{"compound": "hexagonal BaO3Ti", "space_group": "P63/mmc", "method": "SevenNet-0+D3(BJ) (machine-learned potential)", "volume of the unit cell [Å³]": 400.0, "number of atoms in the cell": 30}
{"compound": "cubic Cl3CsPb", "method": "SevenNet-0 (machine-learned potential)", "volume of the unit cell (Z = 1) [Å³]": 189.2, "volume per atom [Å³]": 37.84}
{"compound": "S2Se4Sn3", "space_group": "Cm", "method": "PET-OMat-S+D3(BJ) (machine-learned potential)", "volume of the unit cell [Å³]": 445.9, "number of formula units Z": 2, "volume per atom [Å³]": 24.77}
{"compound": "GeLi2Zn", "space_group": "F-43m", "method": "GGA-PBE", "volume of the unit cell (16 atoms) [Å³]": 234.6}
{"compound": "BaCu2Ge2O7", "space_group": "Pnma", "method": "r2SCAN meta-GGA", "volume of the unit cell (48 atoms) [Å³]": 666.7, "volume per atom [Å³]": 13.89}
{"compound": "Cl6CuK2Rh", "space_group": "C2/m", "method": "rev-vdW-DF2", "volume of the unit cell (Z = 2) [Å³]": 479.4}
{"compound": "zinc blende CSn", "method": "PET-OMat-S (machine-learned potential)", "volume of the unit cell (8 atoms) [Å³]": 131.3}
{"compound": "Sc8Se3", "space_group": "R-3m", "method": "r²SCAN+rVV10", "volume of the unit cell (hexagonal axes, 33 atoms) [Å³]": 763.9}
{"compound": "kotoite-type B2Cd3O6", "method": "r2SCAN meta-GGA", "volume of the unit cell [Å³]": 259.4, "number of formula units Z": 2}
{"compound": "rock salt CsI", "method": "DFT-LDA", "volume of the unit cell [Å³]": 413.2, "number of formula units Z": 4}
{"compound": "Au2C", "space_group": "P63/mmc", "method": "PET-OMat-S (machine-learned potential)", "volume of the unit cell [Å³]": 88.61, "number of atoms in the cell": 6, "volume per atom [Å³]": 14.77}
{"compound": "Au2Cl4Pd", "space_group": "P-1", "method": "r²SCAN+rVV10", "volume of the unit cell [Å³]": 162.8, "number of atoms in the cell": 7, "volume per atom [Å³]": 23.25}